Task: estimate the r²SCAN result for Ba1 In2 La2 (space group P4/mbm, No. 127).
Answer: mean Ba Bader volume 32.1 Å³, mean La Bader volume 27.6 Å³ and mean In Bader volume 41.9 Å³

Task: estimate the r²SCAN result for Au1 Ni1 Sn2 Sr1 (space group P4/nmm, No. 129).
Answer: mean Sr Bader volume 19.1 Å³, mean Ni Bader volume 18.2 Å³, mean Au Bader volume 25.8 Å³ and mean Sn Bader volume 24.8 Å³